formula & symmetry & theory & result \\
\hline
V$_3$O$_4$F & Cc, No. 9 & r²SCAN+U & unit-cell volume (Z = 4) 342.1 Å³; volume per atom 10.69 Å³ \\
Mo$_2$GeSi$_3$ & Amm2, No. 38 & PET-OMAD-S (machine-learned potential) & unit-cell volume 163.8 Å³; number of formula units Z 2 \\
AuSe & C2/m, No. 12 & r²SCAN+D4 & unit-cell volume (Z = 4) 191.8 Å³ \\
LiSbS$_2$ & P2$_1$/m, No. 11 & r2SCAN meta-GGA & unit-cell volume (Z = 2) 189.0 Å³ \\
Ru$_3$Zn & P4/mmm, No. 123 & GGA-PBEsol & unit-cell volume (Z = 1) 53.43 Å³ \\
Sn6Ge5C & P3m1 & GFN1-xTB (tight binding) & unit-cell volume 303.8 Å³; number of formula units Z 1 \\
hcp Mg & P63/mmc & r2SCAN meta-GGA & unit-cell volume 44.88 Å³; number of atoms in the cell 2 \\
Cu7Hg2Ga7Cl32 & P1 & r2SCAN meta-GGA & unit-cell volume (48 atoms) 1276 Å³ \\
FeSb$_2$ & Pnnm, No. 58 & GGA-PBE & unit-cell volume (6 atoms) 120.5 Å³; volume per atom 20.09 Å³ \\
RbMgAgTe$_2$ & I$\bar{4}$m2, No. 119 & PET-OMAD-S+D3(BJ) (machine-learned potential) & unit-cell volume 284.0 Å³; number of formula units Z 2 \\
RbNbBr3 & P63/mmc & r²SCAN+rVV10 & unit-cell volume (Z = 2) 298.8 Å³ \\
Pb$_3$C$_2$Ge & P3m1, No. 156 & GGA-PBEsol & unit-cell volume 133.7 Å³; number of formula units Z 1; volume per atom 22.29 Å³ \\
Ag$_2$YBiTe$_4$ & P2/m, No. 10 & AM05 & unit-cell volume 225.1 Å³; number of atoms in the cell 8 \\
CsCuHgS$_2$ & I$\bar{4}$m2, No. 119 & r2SCAN meta-GGA & unit-cell volume (10 atoms) 250.0 Å³; volume per atom 25.00 Å³ \\
AgCrOF$_2$ & Pmma, No. 51 & GGA-PBE & unit-cell volume (Z = 2) 120.6 Å³ \\
LiHCO$_3$·H$_2$O & Pc, No. 7 & r²SCAN+rVV10 & unit-cell volume (18 atoms) 148.0 Å³ \\